[r2SCAN meta-GGA] monoclinic DyHoO₂Te in No. 11: conduction-band effective mass at 12° from [101̄] = 0.42 m0, electron m* (∥ b) = 0.85 m0, conduction-band effective mass at 20° from [101] = 0.95 m0
[M06-SX] tetragonal AgCuCdGeS₄ in No. 82: calculated direct band gap = 1.830 eV, direction-averaged hole mass m_h (harmonic mean) = 0.427 m0
[r²SCAN+U+rVV10] monoclinic FePdCl₅ in No. 15: energy above the hull (EAH) = 107 meV per atom, density = 3.08 g cm⁻³
[r2SCAN meta-GGA] orthorhombic YPd₅Si₂ in No. 71: width of the photon-energy range with hyperbolic dispersion = 0.00 eV, mean imaginary part of the interband dielectric function from 800 to 2500 nm = 43
[r²SCAN+U] VMo2O5 in Cc: V/N = 11.6 A^3/atom
[r2SCAN meta-GGA] monoclinic Ca₂RhVO₆ in No. 14: zz component of the V electric-field-gradient tensor in its principal axis system = -0.85 ×10²¹ V/m², EFG asymmetry parameter η at the V site = 0.52, size of the V NMR quadrupolar coupling C_Q = 1.06 MHz, highest V NQR frequency = 0.221 MHz
[r²SCAN+rVV10] orthorhombic In₃AsSe₃ in No. 31: calculated lowest direct bandgap = 0.52 eV
[r²SCAN+rVV10] Fm-3m HgF2(110) on P-4m2 Ga2AsP(100) [zincblende (110)]: work of separation W_sep = 2.15 J/m^2, smallest cross-interface atomic separation = 1.85 Å
[r2SCAN meta-GGA] orthorhombic Ti₅NiN in No. 36 (remark: the magnetic order is undecided): largest local moment = 0.13 μB, J_s = 0.07 T, absolute value of the spin polarization at E_F = 11 %, energy of the lowest non-ferromagnetic order relative to the ferromagnetic state = 3 meV per magnetic atom
[HSE06 hybrid DFT] m-HfO₂, complex formed by substitutional N on the O site and substitutional Ca on the Hf site (remark: the host may rearrange around N_O(+3)): association energy (> 0 is attractive) for (Ca_Hf-N_O)[+] formed from Ca_Hf[2-] + N_O[3+] = 2.29 eV
[r²SCAN and r²SCAN+rVV10] Ba2BiInS5 in Cmc21: highest polar LO phonon frequency = 347 1/cm
[HSE06 hybrid DFT] NbSn2 in Fddd: ΔE_f = -0.18 eV/atom
[r²SCAN+rVV10] orthorhombic Al₂SnS₄ in No. 56: calculated bandgap energy = 2.53 eV
[r²SCAN+rVV10] trigonal Nb₃Cl₈ in No. 164: separation of the two highest valence bands in the VBM spin channel = 0.88 eV
[r²SCAN+rVV10] monoclinic K₂PoCl₆ in No. 14: energy above the hull (EAH) = 0.0 meV per atom, cohesive energy per atom = 2.96 eV/atom, density = 3.14 g cm⁻³, spin-orbit-corrected formation energy per atom = -1.548 eV/atom
[r2SCAN meta-GGA] tetragonal MgNi₄As₂ in No. 136: net magnetization = 0.00 Bohr magnetons per atom